Computed values

Task: estimate the r2SCAN+rVV10 result for PtSe [R-3m, rhombohedral].
Answer: layer strain when freed -0.2 %, layer spacing in the crystal 6.48 Å and shortest contact between layers 3.40 Å